Calculated properties

non-crystalline Si$_{37.3}$Ca$_{2}$O$_{29.2}$N$_{31.6}$ | r2SCAN+rVV10 (remark: a learned potential made the glass; this method failed its lab check; its conductivities tend to be low) | Allen-Feldman thermal conductivity at 300 K 1.14 W/(m K) | thermal diffusivity at 300 K 0.572 mm²/s
HoZn$_{3}$ (space group Pnma), (101) slab, top layer HoZn, then Zn | r²SCAN | tensile surface stress averaged over directions 0.7 N/m
Ru$_{3}$Ge$_{4}$ (space group R$\bar{3}$m) | r2SCAN-L (remark: doubtful: the average over energy may be far from the value at the Fermi level itself, and can even change the other way) | density of states within about 0.2 eV of the Fermi level 0.524 states/eV per atom
LiCuFeNbO$_{5}$ (space group C2) | r²SCAN | largest atomic moment 3.59 μB | magnetisation 0.00 T | lead of parallel spins over the best other order -348 meV per magnetic atom
YHCl$_{2}$ (space group P6$_{3}$/mmc) | r2SCAN+rVV10 shifted to the HSE06 gap | refractive index at long wavelengths 1.95 | electronic permittivity 3.79 | refractive index at 589 nm 1.99 | birefringence at long wavelengths 0.114 | birefringence at 589 nm 0.129 | Abbe number 32
Ni(IO$_{3}$)$_{2}$·2H$_{2}$O (space group Pbca) | r2SCAN+rVV10 | hole density of states mass 9.1 m_e | effective density of valence states at 300 K 6.8e+20 per cm³ | distance to the next valence band of its spin 0.00 eV
TaPt$_{3}$ contact on 4H-SiC (0001) | r²SCAN | interface energy 1.28 J/m²
CeIrI (space group P$\bar{3}$m1) | r2SCAN+rVV10 | nearest neighbours (Ir–Ir) 2.51 Å | nearest neighbours (Ce–Ir) 3.10 Å | nearest neighbours (Ce–I) 3.30 Å
In$_{3}$Ga$_{3}$NSb$_{5}$ (space group Pmm2) | PBEsol | reflectance at 589 nm 72.60 % | refractive index at 589 nm 2.450 | extinction coefficient at 589 nm 4.885 | extinction coefficient at 193 nm 2.214
K$_{2}$ThSeS$_{2}$ (space group C2/m), Th antisite on the K site, 2d position, fractional coordinates 0, 0.5, 0.5, optimal growth conditions for forming this defect | r2SCAN+rVV10 with HSE06 band edges | formation energy with Fermi level in mid gap -1.27 eV
MgTiTe$_{2}$ (space group P6$_{3}$/mmc) | PET-OMat-S (machine-learned potential) | lowest optical phonon at the zone centre (negative if imaginary) 51.66 cm⁻¹
RbIrPbH$_{6}$ (space group P3m1) | r²SCAN | hole mass (in the ab plane) 4.6 m_e | hole mass (along c) 1.7 m_e